First-principles data

a Ca2MgAl2Si3O12(100) slab (P-1, #2) (2 O termination above MgAlO2) was studied in DFT-r2SCAN, where its surface energy equals 1.02 J/m2.

Within SevenNet-0 (machine-learned potential), a CsLiTeCl6(11-20) slab (P312, #149) (film 6.6 angstroms in thickness) is found to have a surface energy of 0.10 J/m2.